Al2Sr5Sb6 [Pbam, #55]
functional: r²SCAN+rVV10
conventional cell volume: 846.6 Å³
number of atoms in the cell: 26
volume per atom: 32.56 Å³

Co6AlP4 [P-6m2, #187]
functional: LDA
unit cell volume: 117.6 Å³
number of formula units Z: 1